## BeI4Li2 (No. 121)
r2SCAN+rVV10 results
unit-cell volume: 460.3 Å³
number of formula units Z: 2

## Te4Zr (No. 124)
r²SCAN results
cell volume V: 326.0 Å³
number of formula units Z: 2

## Co4Pd (No. 71)
EAM (force field) results
volume of the unit cell (Z = 2): 120.5 Å³
volume per atom: 12.05 Å³

## cinnabar HgTe
PET-MAD-S 1.6 (machine-learned potential) results
unit cell volume: 199.7 Å³
number of formula units Z: 3

## BaOSSr (No. 119)
MACE-MPA-0+D3(BJ) (machine-learned potential) results
volume of the unit cell (Z = 4): 395.9 Å³
volume per atom: 24.74 Å³

## rock-salt InP (Fm-3m)
GGA-PBE results
cell volume: 169.8 Å³
number of atoms in the cell: 8

## CCuNaO3 (No. 62)
r2SCAN+rVV10 results
unit cell volume: 272.4 Å³
number of atoms in the cell: 24

## BBeCo3Fe (No. 5)
r²SCAN results
unit cell volume (12 atoms): 109.6 Å³

## ZrSe (P63mc)
SevenNet-0 (machine-learned potential) results
conventional cell volume: 97.39 Å³
number of formula units Z: 2

## NaO2PPtS2 (No. 46)
GGA-PBEsol results
conventional cell volume: 615.8 Å³
number of atoms in the cell: 28

## C2KN3 (No. 11)
HSE06+D3 results
unit cell volume: 156.8 Å³
number of atoms in the cell: 12

## Ge3N8Si2Sn (No. 6)
MACE-MPA-0 (machine-learned potential) results
volume of the unit cell: 176.4 Å³
number of formula units Z: 1

## BiPdSr (No. 109)
r2SCAN+rVV10 results
conventional cell volume: 340.2 Å³
number of formula units Z: 4

## ScSe4Y4 (No. 87)
GGA-PBEsol results
volume of the conventional unit cell: 430.3 Å³
number of formula units Z: 2

## Ag2Ba (No. 191)
WC results
unit cell volume (3 atoms): 85.46 Å³

## Mo2Si2C (P63/mmc)
GGA-PBEsol results
unit cell volume (10 atoms): 136.5 Å³

## CsSn7Se14 (P-3)
r2SCAN+rVV10 results
cell volume V: 791.3 Å³
number of formula units Z: 1

## Ag4Sb2Sr (No. 166)
PET-OMat-S (machine-learned potential) results
cell volume (hexagonal axes): 503.4 Å³
number of formula units Z: 3

## MgMnCu2S4 (I-42m)
GGA-PBEsol results
unit cell volume: 294.6 Å³
number of formula units Z: 2

## SSb2Te2 (No. 160)
r2SCAN+rVV10 results
conventional cell volume (hexagonal axes): 443.2 Å³
number of atoms in the cell: 15

## hexagonal CdTe
GGA-PBEsol results
unit cell volume (4 atoms): 137.5 Å³
volume per atom: 34.37 Å³

## NpSe3 (No. 11)
r2SCAN+D3(BJ) results
volume of the unit cell (Z = 2): 215.7 Å³

## Ti3Mo2C5 (C2/m)
WC results
volume of the conventional unit cell (Z = 2): 200.6 Å³

## Ge2In3Sr2 (No. 12)
r²SCAN results
unit-cell volume: 377.3 Å³
number of atoms in the cell: 14